At the r2SCAN meta-GGA level, LaNbSi3 in P63/mmc shows a hull distance of 7 meV atom⁻¹, a cohesion energy of 5.55 eV/atom, a DOS(EF) of 0.51 per eV per atom, an unenhanced Sommerfeld coefficient γ of 6.00 mJ/(mol K²) and a crystallographic density Dx of 5.37 g/cm³. According to PBEsol+DMFT, TiPtPdZn in I-4m2 (using the ScPtPdZn cell parameters) has a γ of 5.692 mJ/(mol K²).